| crystal | symmetry | functional | remark | magnetic moment [μB per formula unit] |
|---|---|---|---|---|
| Mg₄MnNi₃O₈ | R-3m | r2SCAN | another spin order may be lower | 10.99 |